Computed values

Rb2Ag2ZrSe4 (space group C222); PET-OMAD-S (machine-learned potential); unit cell volume (Z = 2) 520.7 Å³
In6Se5S (space group P3m1); PET-OMAD-S+D3(BJ) (machine-learned potential); conventional cell volume (Z = 1) 322.2 Å³
Ni2Cu2InSn (space group P-6m2); DFT (PBEsol); cell volume (6 atoms) 84.13 Å³
rocksalt NiO; DFT (PBEsol) (remark: not the ground state); unit cell volume 69.49 Å³; number of formula units Z 4
ZnPbO2 (space group P4mm); MACE-MPA-0 (machine-learned potential); cell volume 73.60 Å³; number of formula units Z 1
CuInAg (space group P21/m); r2SCAN+SOC; conventional cell volume 101.2 Å³; number of atoms in the cell 6
TaMnIr2 (space group Pmmm); DFT (PBEsol) (remark: not the ground state); volume of the unit cell 56.62 Å³; number of atoms in the cell 4
BiVSe4 (space group Cmcm); PET-OMat-S (machine-learned potential); conventional cell volume (24 atoms) 771.0 Å³